Computed values

Calculations on strontium diazenide in I4/mmm, tetragonal with r²SCAN+rVV10 yield a net moment of 0.00 μB/formula unit.
With DFT-r2SCAN, we obtain for RhB3S3 in Cm a net moment of 0.00 μB/formula unit.
Calculations on TiSn2O4 in P42/mbc with DFT-HSE06 yield a net moment of 0.00 μB/formula unit.
With r²SCAN+U, we obtain for Ni2IO6 in Pnnm, orthorhombic a net moment of 3.00 μB/formula unit.
Calculations on intermetallic Fe3Ir8 in C2/m, monoclinic with PBEsol+SOC yield a net moment of 6.93 μB/formula unit.
With DFT-PBEsol, we obtain for CoNi11Zn4C2 (cobalt nickel zinc carbide) in Fmmm, orthorhombic (remark: another spin order may be lower) a net moment of 1.30 μB/formula unit.
Calculations on intermetallic Mn2Co3Ni5 in P4/mmm, tetragonal with DFT-PBEsol (remark: another spin order may be lower) yield a net moment of 11.18 μB/formula unit.
With DFT-r2SCAN, we obtain for Rh6Si2B in P-62m, hexagonal a net moment of 0.00 μB/formula unit.